Computed values

Compound, Space group, Theory, Electronic contribution to the dielectric constant (r2SCAN)
CdBF4, C2/m, "r2SCAN, on the structure from r2SCAN", 2.42
CaC2O2N2, R3c, "r2SCAN, on the structure from HSE06", 3.09